Computed values

PBE+SOC run on CdCsI₂Br (space group Fmmm) finished: cell volume = 1629 Å³, number of formula units Z = 8, volume per atom = 40.74 Å³
r2SCAN run on Sn₂Ti₃O₈ (space group R-3m) finished: unit cell volume (hexagonal axes, 39 atoms) = 624.4 Å³
SevenNet-0+D3(BJ) (machine-learned potential) run on Na₅HClF₃ (space group Cm) finished: cell volume (20 atoms) = 288.0 Å³
r2SCAN run on AgCo₂Zr₆ (space group Immm) finished: unit cell volume = 710.3 Å³, number of formula units Z = 4
r2SCAN run on NdOBr (space group P4/nmm) finished: volume of the unit cell (6 atoms) = 131.9 Å³
PBEsol run on NiCoAl (space group Cmcm) finished: cell volume (12 atoms) = 135.3 Å³, volume per atom = 11.27 Å³
r²SCAN+rVV10 run on danburite (CaSi₂B₂O₈) finished: cell volume (52 atoms) = 539.2 Å³
PET-OMAD-S (machine-learned potential) run on BeHgZnS3 (space group Imm2) finished: conventional cell volume (Z = 2) = 229.6 Å³
LDA run on 1T-TiSe₂ finished: cell volume = 60.29 Å³, number of formula units Z = 1, volume per atom = 20.10 Å³
PET-OMat-S (machine-learned potential) run on ZrPbO₃ (space group Amm2) finished: unit cell volume (Z = 2) = 150.0 Å³
r2SCAN run on MoNbHf₄C₂N₄ (space group P1) finished: conventional cell volume = 136.7 Å³, number of formula units Z = 1, volume per atom = 11.39 Å³
PET-OMat-S (machine-learned potential) run on LiSbTe2 (space group P4mm) finished: unit cell volume (Z = 1) = 118.8 Å³
PET-OMat-S (machine-learned potential) run on ordered Sc₀.₅Al₀.₅N (space group I4₁/amd) finished: volume of the unit cell (16 atoms) = 162.3 Å³, volume per atom = 10.15 Å³
r2SCAN run on Sc₄GeN₃ (space group P6₃/mmc) finished: unit-cell volume (16 atoms) = 213.1 Å³, volume per atom = 13.32 Å³
MACE-MPA-0 (machine-learned potential) run on CuHf₃Mg₂ (space group P4/mmm) finished: cell volume = 121.8 Å³, number of atoms in the cell = 6
MACE-MPA-0 (machine-learned potential) run on NbCrCSi (space group R3m) finished: conventional cell volume (hexagonal axes) = 149.4 Å³, number of formula units Z = 3, volume per atom = 12.45 Å³
PBE run on Bi₂Mo₃Zr₃ (space group R32) finished: unit-cell volume (hexagonal axes, 24 atoms) = 478.2 Å³
r²SCAN+rVV10 run on RuPoBr₆ (space group P-1) finished: conventional cell volume = 492.6 Å³, number of atoms in the cell = 16
r2SCAN run on Fe₆ScGe₆ (space group P6/mmm) (remark: not the ground state) finished: conventional cell volume = 180.2 Å³, number of atoms in the cell = 13, volume per atom = 13.86 Å³
r²SCAN+SOC run on TaPt2 (space group I4/mmm) finished: volume of the unit cell (Z = 2) = 96.72 Å³
r²SCAN+rVV10 run on Al₂BaS₄ (space group Ama2) finished: volume of the conventional unit cell = 704.8 Å³, number of formula units Z = 4
r²SCAN+rVV10 run on HgPd₂Ba₂ (space group Immm) finished: volume of the conventional unit cell = 270.4 Å³, number of formula units Z = 2, volume per atom = 27.04 Å³
PBEsol run on Pd₂SiGe (space group Pmc2₁) finished: unit-cell volume = 121.5 Å³, number of formula units Z = 2
r2SCAN run on Sc6MnNi (space group P21/m) finished: volume of the conventional unit cell = 337.8 Å³, number of atoms in the cell = 16